DFT results

r2SCAN+U predicts that monoclinic LaTi(PO₄)₂ in C2 has a constant-volume specific heat capacity at 298 K of 0.525 kJ/(kg K).
r2SCAN+U predicts that orthorhombic perovskite NaNiF₃ has a constant-volume specific heat capacity at 298 K of 0.778 kJ/(kg K).
r²SCAN gives Cu2InAlS4 in I-4 a constant-volume specific heat capacity at 298 K of 0.448 kJ/(kg K).
r²SCAN gives monoclinic Ca₂Si₅N₈ in Cc a constant-volume specific heat capacity at 298 K of 0.671 kJ/(kg K).
r²SCAN predicts that monoclinic GaTaO₄ in C2/m has a constant-volume specific heat capacity at 298 K of 0.353 kJ/(kg K).
r²SCAN predicts that hexagonal La₃FeInS₇ in P6₃ has a constant-volume specific heat capacity at 298 K of 0.343 kJ/(kg K).
r²SCAN gives monoclinic CaSO₃ in P2₁/c a constant-volume specific heat capacity at 298 K of 0.741 kJ/(kg K).
r²SCAN gives tetragonal KAuO in I4/mmm a constant-volume specific heat capacity at 298 K of 0.262 kJ/(kg K).
r²SCAN gives orthorhombic LiCaAs in Pnma a constant-volume specific heat capacity at 298 K of 0.553 kJ/(kg K).
r²SCAN predicts that triclinic Na₄SiO₄ in P-1 has a constant-volume specific heat capacity at 298 K of 0.942 kJ/(kg K).
r2SCAN+U predicts that triclinic BiMnO(AsO₄) in P-1 has a constant-volume specific heat capacity at 298 K of 0.368 kJ/(kg K).
r2SCAN+rVV10 gives orthorhombic BaAg₂SnSe₄ in I222 a constant-volume specific heat capacity at 298 K of 0.245 kJ/(kg K).
r²SCAN gives AgCuScF6 in C2/c a constant-volume specific heat capacity at 298 K of 0.588 kJ/(kg K).
r2SCAN+rVV10 gives orthorhombic Cs₂ZnBr₄ in Pnma a constant-volume specific heat capacity at 298 K of 0.262 kJ/(kg K).
r2SCAN+rVV10 gives Ba3AlSb3 in Cmce a constant-volume specific heat capacity at 298 K of 0.210 kJ/(kg K).
r2SCAN+rVV10 predicts that triclinic ScPSe₂S₂ in P-1 has a constant-volume specific heat capacity at 298 K of 0.443 kJ/(kg K).
r²SCAN gives rhombohedral BaTiO3 in R3m a constant-volume specific heat capacity at 298 K of 0.429 kJ/(kg K).
r²SCAN gives orthorhombic MgSn₂O₃ in Pnma a constant-volume specific heat capacity at 298 K of 0.397 kJ/(kg K).
r2SCAN+rVV10 gives orthorhombic ordered Hg₀.₅Zn₀.₅Se in Pmn2₁ a constant-volume specific heat capacity at 298 K of 0.226 kJ/(kg K).
r2SCAN+rVV10 predicts that monoclinic PdSiS₃ in C2/m has a constant-volume specific heat capacity at 298 K of 0.455 kJ/(kg K).
r²SCAN predicts that orthorhombic YMgInS₄ in Imma has a constant-volume specific heat capacity at 298 K of 0.448 kJ/(kg K).
r2SCAN+U gives tetragonal MgV₄O₉ in P4/n a constant-volume specific heat capacity at 298 K of 0.680 kJ/(kg K).
r²SCAN gives monoclinic LiNb₃O₈ in C2/c a constant-volume specific heat capacity at 298 K of 0.543 kJ/(kg K).
r2SCAN+rVV10 predicts that rhombohedral Sr₃P₂S₈ in R-3c has a constant-volume specific heat capacity at 298 K of 0.486 kJ/(kg K).
r2SCAN+U gives monoclinic VMoO₅ in Cm a constant-volume specific heat capacity at 298 K of 0.557 kJ/(kg K).
r2SCAN+rVV10 gives monoclinic CrPSe₃S in C2/m a constant-volume specific heat capacity at 298 K of 0.381 kJ/(kg K).
r2SCAN+rVV10 gives rhombohedral TlNdS₂ in R-3m a constant-volume specific heat capacity at 298 K of 0.230 kJ/(kg K).
r2SCAN+rVV10 gives monoclinic PtSnSe₄ in P2/m a constant-volume specific heat capacity at 298 K of 0.226 kJ/(kg K).
r2SCAN+rVV10 gives trigonal Ca₃Se₂S in P-3m1 a constant-volume specific heat capacity at 298 K of 0.454 kJ/(kg K).
r2SCAN+U gives orthorhombic MnTiO₃ in Cmcm a constant-volume specific heat capacity at 298 K of 0.630 kJ/(kg K).
r²SCAN predicts that orthorhombic KNa₂BO₃ in Pmmn has a constant-volume specific heat capacity at 298 K of 0.905 kJ/(kg K).
r²SCAN gives orthorhombic MnThSe₃ in Cmcm a constant-volume specific heat capacity at 298 K of 0.230 kJ/(kg K).